We ran rVV10 on a neutral carbon interstitial (C<sub>i</sub>) in HfNiP<sub>2</sub> (No. 129) (32 atoms per supercell, pure elements as reference) (remark: doubtful: it includes the strain energy of another functional's geometry) and found that its E<sub>f</sub> is 3.7 eV. We ran r²SCAN on ordered LaCu<sub>2</sub>Sn<sub>0.5</sub>Ge<sub>1.5</sub> (No. 115) and found that its unscreened Drude plasma energy is 4.46 eV, its minimum Drude plasma frequency over polarization directions is 3.50 eV, its ħω of the lowest plasmon is 14.25 eV, its solar absorptance α<sub>s</sub> (opaque) is 43 %, its visible light transmission (VLT) through a 10 nm film is 25 % and its width of the energy range where the principal components of Re ε differ in sign is 0.00 eV. When Au<sub>2</sub>CNTa<sub>4</sub> (No. 164) is calculated with r²SCAN, the real permittivity ε′ at 633 nm is 1.3 and the imaginary part of the relative permittivity at 633 nm is 23. We ran HSE06 on diffusion of the Ge<sub>Ti</sub>-V<sub>Ti</sub> complex in rutile titanium dioxide (No. 136) (q = -4) and found that its E<sub>mig</sub> along [0 0 1] is 1.62 eV and its maximum E<sub>saddle</sub> among steps that move the dopant is 1.58 eV. We ran r²SCAN on B<sub>4</sub>NbZr (No. 47) (SL with (m, n) = (1, 1)) and found that its crystal density is 6.467 g/cm³, its mean NN distance is 2.026 Å, its a-axis lattice constant is 3.130 Å, its cell length b is 3.438 Å, its c is 5.425 Å and its average distance d<sub>avg</sub> from Zr to the 12 nearest atoms is 2.502 Å. We ran r²SCAN on AlMnV (No. 129) and found that its ρ × λ (worst axis) is 31.4 ×10⁻¹⁶ Ω m². When PbCd2Te3 (Pmn21) is calculated with r²SCAN, the cell volume per atom is 38 Å3/atom. We ran GGA-PBEsol on CuNi<sub>2</sub>Sn (No. 123) and found that its a-axis lattice constant is 3.769 Å, its c is 3.607 Å, its crystal density is 9.713 g/cm³, its mean NN distance is 2.608 Å and its average distance d<sub>avg</sub> from Ni to the 12 nearest atoms is 2.627 Å. We ran r²SCAN on Ir<sub>2</sub>Ta<sub>5</sub>V (No. 115) and found that its DOS(E<sub>F</sub>) (with SOC) is 0.37 per eV per atom and its cohesive energy with SOC is 7.41 eV per atom. We ran r²SCAN on β-tellurium trioxide (uniaxial strain ∥ [0001]: +0.8%) and found that its average lateral strain is -0.368 %. When lithium orthotantalate (No. 13) is calculated with r²SCAN, the stiffness coefficient c<sub>11</sub> is 199 GPa, the stiffness coefficient c<sub>12</sub> is 20.4 GPa, the stiffness coefficient c<sub>13</sub> is 77.9 GPa, the stiffness coefficient c<sub>22</sub> is 200 GPa, the stiffness coefficient c<sub>23</sub> is 77.5 GPa and the stiffness coefficient c<sub>33</sub> is 160 GPa. We ran r2SCAN+rVV10 shifted to the HSE06 gap on AlLa<sub>3</sub>Se<sub>7</sub>Zn (No. 173) and found that its refractive index in the long-wavelength limit is 2.65, its electronic dielectric constant is 7.01, its refractive index at 589 nm is 2.85, its long-wavelength birefringence is 0.114, its birefringence at a wavelength of 589 nm is 0.140 and its ν<sub>d</sub> is 10. We ran r²SCAN on GeRhTb (No. 62) and found that its minimum rhodium–germanium bond distance d<sub>min</sub> is 2.54 Å and its minimum terbium–rhodium bond distance d<sub>min</sub> is 2.99 Å. We ran r²SCAN on Sn substituting for Si at the type-B NiSi<sub>2</sub>(111)/Si(111) interface (at a coverage of 0.49 × 10¹⁴ atoms cm⁻²) (remark: an idealized interface; this method failed its lab check) and found that its impurity energy at the interface relative to the Si interior is -0.15 eV, its dopant energy at the interface relative to that in bulk NiSi<sub>2</sub> is -0.77 eV and its change in electron barrier height upon doping is -0.02 eV. When Ba<sub>3</sub>Cu<sub>2</sub>Fe<sub>2</sub>O<sub>5</sub>Se<sub>2</sub> (No. 139) is calculated with r2SCAN shifted to the HSE06 gap, the RI at 589 nm (polarization ⊥ c) is 2.62 and the c-axis refractive index at 589 nm is 2.70. We ran HSE12s on Au<sub>2</sub>MgY (No. 225) and found that its density of states within about 0.4 eV of the Fermi energy is 0.476 states/eV per atom. We ran r2SCAN+rVV10 on BrH<sub>2</sub>Tb (No. 166) and found that its ratio of bulk to shear moduli (K/G) is 1.60, its speed of longitudinal sound waves is 3.41 km s⁻¹, its shear wave velocity is 1.99 km s⁻¹, its mean acoustic wave velocity is 2.21 km s⁻¹, its Debye temperature θ<sub>D</sub> is 263 K and its minimum lattice thermal conductivity is 0.66 W/(m·K). When ordered Hg<sub>0.125</sub>Cd<sub>0.875</sub>Te (No. 216) is calculated with r2SCAN+rVV10, the specific heat (300 K) is 0.195 J/(g K). We ran r²SCAN on AgGa<sub>5</sub>Rh<sub>4</sub> (No. 123) and found that its cell volume per atom is 14 Å3/atom. When the (10-1) surface of Ge4Te3Se (P2/c) (ending in Ge4Te3Se over Ge4Te3Se, from the bulk band edges) is calculated with HSE06, the VBM depth below vacuum is 4.2 eV. We ran rVV10 on Ni<sub>2</sub>Se<sub>6</sub>V (No. 12) (remark: without LO-TO splitting) and found that its highest Γ-point phonon frequency is 255 cm⁻¹. We ran r2SCAN+rVV10 on C<sub>26</sub>H<sub>28</sub>O<sub>4</sub> (No. 2) and found that its hull distance is 219 meV/atom, its cohesive energy per atom is 4.89 eV per atom and its crystal density is 1.31 g/cm³. When As<sub>2</sub>GaNb<sub>5</sub> (No. 140) is calculated with r²SCAN, the 4s-projected electron count per As site in the occupied bands is 1.4, the occupied As 4s band centre relative to E<sub>F</sub> is -12.44 eV, the 4p-projected electron count per As site in the occupied bands is 3.5 and the occupied As 4p band centre relative to E<sub>F</sub> is -4.74 eV. We ran r2SCAN+rVV10 on the CuZn (110)/1L arsenene junction and found that its rigid work of separation is 0.866 J m-2, its interfacial spacing is 2.415 Å, its WF of the contact is 4.896 eV and its E<sub>vac</sub>(with sheet) − E<sub>vac</sub>(without sheet) is -0.698 eV. We ran r2SCAN with HSE06 band edges on substitutional holmium on the copper site in CuNbO$_3$ (copper niobium oxide) (P2$_1$/c) (optimal growth conditions for forming the defect) (remark: further charges may be stable) and found that its E<sub>f</sub>(q = 0, E<sub>F</sub> = E<sub>VBM</sub>) is 3.12 eV. We ran r2SCAN+rVV10 on C<sub>5</sub>H<sub>3</sub>AgO<sub>3</sub> (No. 14) and found that its hull distance is 294 meV/atom, its cohesive energy per atom is 5.14 eV per atom and its crystal density is 2.95 g/cm³. We ran r²SCAN on the (001) GeHfPd surface (No. 11) (top layer GeHfPd, then Pd) and found that its γ<sub>surf</sub> is 1.9 J m-2. We ran WC on the (100) surface of VW (Cmmm) (4.6 Å film) (remark: doubtful: it includes the strain energy of another functional's geometry) and found that its γ<sub>surf</sub> is 4.0 J m-2. When Ag<sub>2</sub>AuSiTe<sub>4</sub> (No. 121) is calculated with r2SCAN+rVV10, the minimum silicon–tellurium bond distance d<sub>min</sub> is 2.54 Å, the minimum gold–tellurium bond distance d<sub>min</sub> is 2.72 Å and the minimum silver–tellurium bond distance d<sub>min</sub> is 2.73 Å. We ran r²SCAN on C<sub>5</sub>Si<sub>2</sub>Ta<sub>2</sub>Ti (No. 156) (ordered P3m1 structure with 10% unlike-atom pairs) and found that its density of states within about 0.4 eV of the Fermi energy is 0.246 states/eV per atom and its energy measured from that of the P3m1 ordering with an unlike-pair fraction of 20% is -2.369 meV/atom. When free holes in PSr (No. 189) is calculated with r2SCAN with spin–orbit coupling (remark: The undoped crystal's own electrons and holes change the coefficient by 10 μV/K or more up to 10¹⁹ per cm³ at 900 K, and the second set's often at heavier doping and lower temperature too. Those values hang on the gap, and on giving electrons and holes the same relaxation time. r2SCAN usually makes a gap too narrow. HSE06 gives these bands a gap of 1.12 eV), the Seebeck coefficient α for a doping density of 1e+18/cm³ at 600 K is 586 μV/K, the Seebeck coefficient α for a doping density of 1e+19/cm³ at 600 K is 393 μV/K, the Seebeck coefficient α for a doping density of 1e+20/cm³ at 600 K is 206 μV/K and the Seebeck coefficient α for a doping density of 1e+21/cm³ at 600 K is 66 μV/K. We ran GGA-PBEsol on NbPdWZr (No. 71) (uniaxial strain ∥ [010]: +1%) and found that its wavenumber of the lowest-lying optical phonon at the Brillouin zone centre (negative if imaginary) is 51.31 cm⁻¹.